DFT (r2SCAN) predicts that monoclinic Na2Gd2MgSi4O12F2 (P21/c) has a constant-volume heat capacity at 50 K of 60 J/(mol K), a constant-volume heat capacity at 100 K of 166 J/(mol K), a constant-volume heat capacity at 200 K of 317 J/(mol K), a constant-volume heat capacity at 298 K of 402 J/(mol K), a constant-volume heat capacity at 600 K of 511 J/(mol K) and a constant-volume heat capacity at 1000 K of 547 J/(mol K).